At the DFT-HSE06 level, Hg5CdS2Se4 (P1) shows a mixing energy relative to Cd3SSe2 and Hg3SSe2 in the Cc structure of -2.482 meV/atom.